HSE06 predicts that TlIn$_{2}$GaCl$_{6}$ in R3 has a computed E$_{g}$ of 3.0 eV.
r2SCAN+rVV10 predicts that Cs$_{2}$GeCl$_{5}$F in I4mm has an EFG tensor eigenvalue V$_{zz}$ for Cs of 3.90 ×10²¹ V/m², a Cs-site field-gradient asymmetry parameter of 0.13, a modulus of the cesium nuclear quadrupole coupling e²Qq/h of 0.324 MHz, a highest NQR transition frequency for Cs of 0.069 MHz, an EFG tensor eigenvalue V$_{zz}$ for Ge of -2.71 ×10²¹ V/m² and a Ge-site field-gradient asymmetry parameter of 0.00.
r2SCAN+rVV10 gives C$_{9}$H$_{11}$NO$_{3}$S in P2$_{1}$/m a ΔE$_{hull}$ of 226 meV atom⁻¹, a crystal binding energy relative to isolated atoms of 4.72 eV atom⁻¹ and a calculated density of 1.45 g/cm³.
HSE06 predicts that a random alloy of Hf0.75Zr0.25O2 in Pbca has a computed E$_{g}$ of 5.7 eV.